First-principles data

[r2SCAN + SOC] Sr3Ga2O6 (I4/mmm): undoped Seebeck coefficient (a, 900 K) = -532 μV/K, undoped Seebeck coefficient (c, 900 K) = -1048 μV/K
[r2SCAN + SOC] SiTe (Cmc21) (remark: The undoped crystal's own electrons and holes change the coefficient by 10 μV/K or more up to 10¹⁸ per cm³ at 600 K and up to 10¹⁹ at 900 K, and the second set's often at heavier doping and lower temperature too. Those values, of which some even have their sign reversed, hang on the gap, and on giving electrons and holes the same relaxation time. r2SCAN usually makes a gap too narrow. HSE06 gives these bands a gap of 0.91 eV): undoped Seebeck coefficient (a, 300 K) = -782 μV/K, undoped Seebeck coefficient (a, 600 K) = -406 μV/K, undoped Seebeck coefficient (a, 900 K) = -282 μV/K, undoped Seebeck coefficient (b, 300 K) = -486 μV/K, undoped Seebeck coefficient (b, 600 K) = -246 μV/K, undoped Seebeck coefficient (b, 900 K) = -152 μV/K
[r2SCAN + SOC] Cu1 Sr1 Te3 Y1 (Cmcm) (remark: The undoped crystal's own electrons and holes change the coefficient by 10 μV/K or more up to 10¹⁹ per cm³ at 900 K, and the second set's often at heavier doping and lower temperature too. Those values hang on the gap, and on giving electrons and holes the same relaxation time. r2SCAN usually makes a gap too narrow. HSE06 gives these bands a gap of 0.97 eV): undoped Seebeck coefficient (a, 600 K) = -139 μV/K, undoped Seebeck coefficient (a, 900 K) = -140 μV/K, undoped Seebeck coefficient (b, 600 K) = -50 μV/K, undoped Seebeck coefficient (b, 900 K) = -28 μV/K, undoped Seebeck coefficient (c, 600 K) = 296 μV/K, undoped Seebeck coefficient (c, 900 K) = 220 μV/K
[r2SCAN + SOC] BaSr2Te3 (P-3m1): undoped Seebeck coefficient (a, 900 K) = -313 μV/K
[HSE06 + SOC] Ag2 Ge1 Hg1 Te4 (I-4): undoped Seebeck coefficient (a, 300 K) = -431 μV/K, undoped Seebeck coefficient (a, 600 K) = -209 μV/K, undoped Seebeck coefficient (a, 900 K) = -137 μV/K, undoped Seebeck coefficient (c, 300 K) = -412 μV/K, undoped Seebeck coefficient (c, 600 K) = -197 μV/K, undoped Seebeck coefficient (c, 900 K) = -106 μV/K
[HSE06 + SOC] Ba7Bi4O (C2/m): undoped Seebeck coefficient (600 K) = -695 μV/K, undoped Seebeck coefficient (900 K) = -506 μV/K
[r2SCAN + SOC] P3 Re1 (Pnma) (remark: The undoped crystal's own electrons and holes change the coefficient by 10 μV/K or more up to 10¹⁸ per cm³ at 300 K, up to 10²⁰ at 600 K and up to 10²⁰ at 900 K, and the second set's often at heavier doping and lower temperature too. Those values, of which some even have their sign reversed, hang on the gap, and on giving electrons and holes the same relaxation time. r2SCAN usually makes a gap too narrow): undoped Seebeck coefficient (600 K) = -37 μV/K, undoped Seebeck coefficient (900 K) = -51 μV/K
[r2SCAN + SOC] As1 Cd1 Na1 (Pnma) (remark: The undoped crystal's own electrons and holes change the coefficient by 10 μV/K or more up to 10¹⁹ per cm³ at 300 K, up to 10¹⁹ at 600 K and up to 10²⁰ at 900 K, and the second set's often at heavier doping and lower temperature too. Those values, of which some even have their sign reversed, hang on the gap, and on giving electrons and holes the same relaxation time. r2SCAN can close a real gap. HSE06 gives these bands a gap of 0.14 eV): undoped Seebeck coefficient (c, 900 K) = -100 μV/K
[HSE06 + SOC] Ag2 In2 Se6 Si1 (Cc): undoped Seebeck coefficient (best conducting, 900 K) = -675 μV/K, undoped Seebeck coefficient (second, 900 K) = -686 μV/K, undoped Seebeck coefficient (third, 900 K) = -576 μV/K
[HSE06 + SOC] Cu2CdSnTe3Se (Cm): undoped Seebeck coefficient (third, 300 K) = -461 μV/K, undoped Seebeck coefficient (third, 600 K) = -261 μV/K, undoped Seebeck coefficient (third, 900 K) = -179 μV/K
[HSE06 + SOC] Ga1 I1 Y1 (P-3m1): undoped Seebeck coefficient (300 K) = -62 μV/K, undoped Seebeck coefficient (600 K) = -78 μV/K, undoped Seebeck coefficient (900 K) = -86 μV/K
[r2SCAN + SOC] Al1 Au1 Te2 (Ibam): undoped Seebeck coefficient (a, 600 K) = -708 μV/K, undoped Seebeck coefficient (a, 900 K) = -494 μV/K, undoped Seebeck coefficient (b, 600 K) = -92 μV/K, undoped Seebeck coefficient (b, 900 K) = -89 μV/K, undoped Seebeck coefficient (c, 600 K) = 28 μV/K, undoped Seebeck coefficient (c, 900 K) = 11 μV/K
[r2SCAN + SOC] AgAuGa2Te4 (I-4) (remark: The undoped crystal's own electrons and holes change the coefficient by 10 μV/K or more up to 10¹⁸ per cm³ at 300 K, up to 10¹⁹ at 600 K and up to 10¹⁹ at 900 K, and the second set's often at heavier doping and lower temperature too. Those values, of which some even have their sign reversed, hang on the gap, and on giving electrons and holes the same relaxation time. r2SCAN usually makes a gap too narrow. HSE06 gives these bands a gap of 0.58 eV): undoped Seebeck coefficient (a, 300 K) = -219 μV/K, undoped Seebeck coefficient (a, 600 K) = -121 μV/K, undoped Seebeck coefficient (a, 900 K) = -92 μV/K, undoped Seebeck coefficient (c, 300 K) = -173 μV/K, undoped Seebeck coefficient (c, 600 K) = -116 μV/K, undoped Seebeck coefficient (c, 900 K) = -89 μV/K
[HSE06 + SOC] ordered GeSe0.875S0.125 (P-1): undoped Seebeck coefficient (900 K) = -419 μV/K
[r2SCAN + SOC] silver metasilicate (Ag2SiO3) (P212121) (remark: The undoped crystal's own electrons and holes change the coefficient by 10 μV/K or more up to 10¹⁹ per cm³ at 900 K, and the second set's often at heavier doping and lower temperature too. Those values, of which some even have their sign reversed, hang on the gap, and on giving electrons and holes the same relaxation time. r2SCAN usually makes a gap too narrow. HSE06 gives these bands a gap of 2.00 eV): undoped Seebeck coefficient (600 K) = -689 μV/K, undoped Seebeck coefficient (900 K) = -513 μV/K
[r2SCAN + SOC] β-tin monoselenide (remark: The undoped crystal's own electrons and holes change the coefficient by 10 μV/K or more up to 10¹⁸ per cm³ at 600 K and up to 10¹⁹ at 900 K, and the second set's often at heavier doping and lower temperature too. Those values hang on the gap, and on giving electrons and holes the same relaxation time. r2SCAN usually makes a gap too narrow. HSE06 gives these bands a gap of 0.45 eV): undoped Seebeck coefficient (a, 300 K) = 553 μV/K, undoped Seebeck coefficient (a, 600 K) = 380 μV/K, undoped Seebeck coefficient (a, 900 K) = 295 μV/K, undoped Seebeck coefficient (b, 300 K) = -532 μV/K, undoped Seebeck coefficient (b, 600 K) = -373 μV/K, undoped Seebeck coefficient (b, 900 K) = -316 μV/K